Simulation summary

vdW-DF-cx gives double perovskite tricalcium tellurate a magnetic moment of 0.00 μB per formula unit. r2SCAN predicts that AlGa$_{2}$Ho$_{4}$Si$_{2}$ (Cmcm) (remark: 4f moments left out; the magnetic order is undecided) has a total magnetic moment of 0.29 μB per formula unit. r2SCAN gives WZn$_{3}$O$_{5}$ (P$\bar{6}$2c) a net moment per formula unit of 0.00 μB. r2SCAN gives ErNbSi (P4/nmm) (remark: 4f moments left out) a magnetic moment of 0.65 μB per formula unit. r2SCAN predicts that WSr$_{2}$O$_{4}$F$_{2}$ (P$\bar{1}$) has a net moment of 0.00 μB/formula unit. PBEsol gives PtRhFe (I4mm) (remark: not the ground state) a magnetic moment of 2.92 μB/formula unit. r2SCAN+rVV10 gives SnZrF$_{6}$ (Fm$\bar{3}$m) a total spin moment per formula unit of 0.00 μB. r2SCAN predicts that YCa$_{3}$O$_{4}$ (I4/mmm) has a net moment of 0.00 μB/formula unit. r2SCAN gives Sc3H2S2 (R-3m) a total magnetic moment of 0.00 μB per formula unit. r2SCAN predicts that Mo$_{6}$Ti$_{10}$N$_{15}$ (Im$\bar{3}$m) has a net moment of 0.00 μB/formula unit. r2SCAN gives Cs2MnO3 (Cmce) a magnetic moment per formula unit of 3.0 μB. r2SCAN gives BeNiFe$_{14}$V$_{4}$Ti$_{4}$Si$_{8}$ (F$\bar{4}$3m) a magnetic moment of 2.08 μB per formula unit. LDA predicts that IrYSi (Pnma) has a net magnetic moment of 0.00 μB per formula unit. r2SCAN+U gives HfVO3 (P63/mmc) a total magnetic moment per formula unit of 2.8 μB. PBE predicts that CuTiGeAs (P4/nmm) has a net magnetic moment of 0.00 μB per formula unit. LDA predicts that MnTe (Fm-3m) (remark: other calculations of this phase find no net moment) has a total magnetic moment of 3.96 μB per formula unit.